First-principles data

Calculations on Ca4Hf4O11 in Pm with r²SCAN yield a C44 of 89.4 GPa, a C55 of 108 GPa, a C66 of 79.4 GPa, a C15 of 0.2 GPa, a C25 of 1.1 GPa and a C35 of -0.7 GPa.
With r²SCAN, we obtain for SrAg2F6 in Cmcm a C11 of 92.9 GPa, a C12 of 29.9 GPa, a C13 of 33.1 GPa, a C22 of 45.1 GPa, a C23 of 18.1 GPa and a C33 of 82.3 GPa.